BiGdCa2O6 (R3); r2SCAN; unit cell volume (hexagonal axes) 435.6 Å³; number of formula units Z 3
HfFe2SrO6 (R32); PBEsol; unit cell volume (hexagonal axes) 317.5 Å³; number of atoms in the cell 30
BaCu2S2 (Pnma); HSE06; unit cell volume 391.0 Å³; number of formula units Z 4
AlHf4AsN2 (P-6m2); r2SCAN; unit cell volume (8 atoms) 123.8 Å³; volume per atom 15.47 Å³
Sn2SrSe4 (Fdd2); rev-vdW-DF2 (remark: it relaxed far from the starting structure); unit cell volume (224 atoms) 6700 Å³
CuNi4FeS8 (F-43m); PET-OMAD-S (machine-learned potential); unit cell volume 809.1 Å³; number of atoms in the cell 56
YSbTe4 (P-6m2); PBEsol; unit cell volume 191.8 Å³; number of atoms in the cell 6; volume per atom 31.97 Å³
ZnTe (Im-3); r2SCAN+rVV10; unit cell volume 1846 Å³; number of atoms in the cell 24
SnSc2La2Si (I4mm); PBE; unit cell volume 333.1 Å³; number of formula units Z 2
In2ScCu3O6 (C2/m); PBEsol; unit cell volume 319.7 Å³; number of atoms in the cell 24
Ti2ScSb (Cmcm); PBEsol; unit cell volume 312.1 Å³; number of atoms in the cell 16
Zn3TeO6 (Pna21); r2SCAN; unit cell volume (40 atoms) 447.6 Å³; volume per atom 11.19 Å³
ordered Sn3Sb0.5As1.5 (R-3m); PET-OMat-S (machine-learned potential); unit cell volume (hexagonal axes) 980.6 Å³; number of atoms in the cell 30
Au3YAs2 (C2/m); PET-OMAD-S (machine-learned potential); unit cell volume 474.0 Å³; number of formula units Z 4
ZnNi2Ca2 (C2/c); PBE; unit cell volume (20 atoms) 387.6 Å³; volume per atom 19.38 Å³
ordered Hg0.5Zn0.5S0.25Se0.75 (R3m); Stillinger-Weber (force field); unit cell volume (hexagonal axes, 24 atoms) 588.6 Å³
MoO3 (P4/ncc); r2SCAN; unit cell volume (16 atoms) 218.2 Å³
Ga2BiN3 (P3m1); PBE; unit cell volume 87.08 Å³; number of formula units Z 1
AlGe2TaO6 (Fm-3m); PBEsol; unit cell volume 448.4 Å³; number of formula units Z 4
TiTlAg3S4 (P-43m); BLYP; unit cell volume (Z = 1) 264.0 Å³
InHf4C2As (P-6m2); PET-MAD-S 1.6 (machine-learned potential); unit cell volume 133.0 Å³; number of formula units Z 1
LuNbO4 (P-4m2); PBE; unit cell volume (Z = 1) 69.15 Å³; volume per atom 11.52 Å³
NbTaAlLaO8 (P2); SevenNet-l3i5+D3(BJ) (machine-learned potential); unit cell volume (Z = 1) 147.0 Å³; volume per atom 12.25 Å³
Ba4Bi2O (I4/mmm); r2SCAN+rVV10; unit cell volume (Z = 2) 516.0 Å³
Sr4SeSBr4 (C2/m); r2SCAN+D3(BJ); unit cell volume (Z = 2) 666.5 Å³
AlAgSe2 (R-3m); PBEsol; unit cell volume (hexagonal axes, 12 atoms) 273.0 Å³; volume per atom 22.75 Å³
mu-Fe7Nb6; r2SCAN; unit cell volume (hexagonal axes) 564.7 Å³; number of formula units Z 3; volume per atom 14.48 Å³
Co3SnGe2 (P6/mmm); HSE06; unit cell volume (6 atoms) 84.47 Å³
TaNbTe8 (P422); PBE; unit cell volume 311.4 Å³; number of formula units Z 1
TiIr (Cmcm); HISS; unit cell volume (16 atoms) 234.0 Å³
ScSbTe3 (P3m1); PET-OMAD-S+D3(BJ) (machine-learned potential); unit cell volume 159.7 Å³; number of formula units Z 1
Y5CN4 (I4/mmm); r2SCAN; unit cell volume 300.2 Å³; number of formula units Z 2